According to PET-OMat-S+D3(BJ) (machine-learned potential), HfGeSeTe3 in Cmc21 has a volume of the unit cell (24 atoms) of 654.9 Å³. At the r2SCAN+rVV10 level, AgCe3K4S8 in R-3m shows a cell volume V (hexagonal axes) of 1262 Å³, a number of atoms in the cell of 48 and a volume per atom of 26.30 Å³.